Simulation summary

Formula; Symmetry; Method; Phonon-limited resistivity at 300 K along the best direction [μΩ cm]; Mean spin polarisation of a current that phonons alone scatter [%]; Size of the mean spin polarisation of a current that phonons alone scatter [%]; Largest spin polarisation along any direction of a current that phonons alone scatter [%]
ScMnRh2; P4/mmm; PBEsol; 8.21; -67; 67; 82